DFT results

formula, space group, functional, remark, result
tetragonal Sb₂Te₃, I4₁md, r2SCAN, doubtful: it relaxed to a cell whose proportions differ from the given one's by over 8%, unit cell volume 813.6 Å³; number of atoms in the cell 20
cubic Zn₂AgLa, Fm3̄m, PBEsol, -, unit-cell volume 318.3 Å³; number of atoms in the cell 16
orthorhombic Bi₂ZnCdBa, Cmc2₁, MACE-MPA-0 (machine-learned potential), -, unit cell volume 654.0 Å³; number of formula units Z 4
orthorhombic Hg₂CdS₂Se, Cmc2₁, GAM, -, unit cell volume 701.9 Å³; number of formula units Z 4; volume per atom 29.25 Å³
orthorhombic Li₂Se, Fdd2, PBEsol+D3, -, conventional cell volume (Z = 8) 394.7 Å³
SrCaPo2, R-3m, r2SCAN+rVV10, -, "conventional cell volume (hexagonal axes, 12 atoms) 442.3 Å³; volume per atom 36.86 Å³"
hexagonal Cr₃N, P6₃22, PBEsol, -, unit cell volume 79.05 Å³; number of atoms in the cell 8; volume per atom 9.881 Å³
trigonal Cu₂CaAs₂, P3̄m1, MS-B86bl, -, unit cell volume (5 atoms) 96.99 Å³; volume per atom 19.40 Å³
BaMnFe4O8, P-31m, HSE06, -, cell volume V 182.3 Å³; number of atoms in the cell 14
tetragonal MgCuAgSiSe₄, I4̄, LDA, -, unit cell volume 362.0 Å³; number of formula units Z 2
cubic MgCa₃N, Pm3̄m, PBEsol, -, volume of the unit cell (5 atoms) 121.4 Å³
chalcopyrite ZnSiP₂, -, SCAN, -, unit cell volume (16 atoms) 300.0 Å³; volume per atom 18.75 Å³
trigonal Zr₃S₂Se₂Te₂, P3m1, r2SCAN+D3(BJ), doubtful, volume of the conventional unit cell (Z = 1) 236.8 Å³
hexagonal CuGd₃GeS₇, P6₃, PBE+U, -, unit cell volume (24 atoms) 507.1 Å³; volume per atom 21.13 Å³
orthorhombic Ru₃Ba₄O₁₀, Cmce, r2SCAN+D3, -, cell volume 994.2 Å³; number of atoms in the cell 68; volume per atom 14.62 Å³
tetragonal NiCuCaF₆, P4₂nm, r2SCAN+U, -, unit cell volume (18 atoms) 225.9 Å³; volume per atom 12.55 Å³
orthorhombic Ca₃GeS₄, Pmm2, rev-vdW-DF2, -, unit cell volume 178.9 Å³; number of atoms in the cell 8
InTe, Fm-3m, LAK, -, unit cell volume (Z = 4) 260.9 Å³
cubic UB₁₂, Fm3̄m, r2SCAN, -, unit cell volume 413.4 Å³; number of atoms in the cell 52
hexagonal LuPo, P6₃/mmc, r2SCAN, -, cell volume V (Z = 2) 121.0 Å³
SnSi4C5, I-4, r2SCAN, -, unit-cell volume 225.6 Å³; number of atoms in the cell 20; volume per atom 11.28 Å³
face-centered cubic Ni, -, LDA, -, unit cell volume 40.32 Å³; number of atoms in the cell 4
Ag8Pb, I4/mmm, BEEF-vdW, -, unit cell volume (18 atoms) 358.3 Å³
cubic In₄V, Im3̄m, MACE-MPA-0 (machine-learned potential), -, unit cell volume (Z = 2) 250.4 Å³; volume per atom 25.04 Å³